Simulation summary

According to r2SCAN, at 300 K with vibrations, Pa2MoOs3Al8 (Cmcm) has a volume at 300 K with vibrations by r2SCAN of 16.94 Å³ per atom.
According to r2SCAN, at 300 K with vibrations, Na$_2$Pd$_4$TlIn (P4/mmm, #123) has a volume at 300 K with vibrations by r2SCAN of 17.75 Å³ per atom.